Simulation summary

| Compound | Space group | Method | Theoretical Eg [eV] |
|---|---|---|---|
| Ag3La2 | I4/mmm | r²SCAN | 0.00 |